Q: What does DFT-PBEsol give for Ba2MgB2O6 (C2/m)?
A: The unit-cell volume is 268.7 Å³ and the number of atoms in the cell is 22.

Task: estimate the DFT-r2SCAN result for orthorhombic Na2Ga(SO4)F3 (Pbcn, no. 60).
Answer: unit-cell volume 549.1 Å³, number of atoms in the cell 44 and volume per atom 12.48 Å³

Q: What does DFT-r2SCAN give for hexagonal lanthanum antimonide (P-6m2, no. 187)?
A: The unit-cell volume (2 atoms) is 72.04 Å³ and the volume per atom is 36.02 Å³.

Task: estimate the MACE-MPA-0 (machine-learned potential) result for MgTe (R3m).
Answer: unit-cell volume (hexagonal axes) 618.7 Å³ and number of atoms in the cell 18

Task: estimate the DFT-r2SCAN result for hexagonal MnV2N3 (P-62m, no. 189).
Answer: unit-cell volume 51.00 Å³ and number of atoms in the cell 6

Task: estimate the SevenNet-0 (machine-learned potential) result for BaCaV2O6 (P4/mmm).
Answer: unit-cell volume 121.2 Å³ and number of formula units Z 1

Task: estimate the r2SCAN+rVV10 result for CuInSeS (I212121).
Answer: unit-cell volume (16 atoms) 360.2 Å³

Q: What does DFT-HSE06 give for hexagonal Ta4Ni3 (P6/mmm, no. 191)?
A: The unit-cell volume is 102.1 Å³, the number of formula units Z is 1 and the volume per atom is 14.58 Å³.

Q: What does DFT-r2SCAN give for L12 TiIr3?
A: The unit-cell volume (Z = 1) is 57.11 Å³.

Q: What does DFT (LDA) give for TaOF2 (P4/mmm)?
A: The unit-cell volume is 61.05 Å³ and the number of formula units Z is 1.

Task: estimate the PBE0 result for orthorhombic dicalcium cuprate (Immm, no. 71).
Answer: unit-cell volume 149.8 Å³ and number of formula units Z 2

Q: What does PET-OMAD-S (machine-learned potential) give for orthorhombic Cd3ZnSTeSe2 (Amm2, no. 38)?
A: The unit-cell volume (16 atoms) is 434.4 Å³ and the volume per atom is 27.15 Å³.

Q: What does MACE-MPA-0 (machine-learned potential) give for tetragonal Ba3ZrSn2O9 (P4/mmm, no. 123)?
A: The unit-cell volume is 223.9 Å³, the number of atoms in the cell is 15 and the volume per atom is 14.93 Å³.

Q: What does DFT-PBE give for CdMgSeTe (P4/mmm)?
A: The unit-cell volume is 101.7 Å³ and the number of atoms in the cell is 4.

Q: What does DFT-PBEsol give for GeSiCSn (Cc)?
A: The unit-cell volume (Z = 4) is 283.3 Å³ and the volume per atom is 17.70 Å³.

Task: estimate the DFT-r2SCAN result for trigonal Ca2MgO3 (P-3m1, no. 164).
Answer: unit-cell volume (Z = 1) 73.50 Å³ and volume per atom 12.25 Å³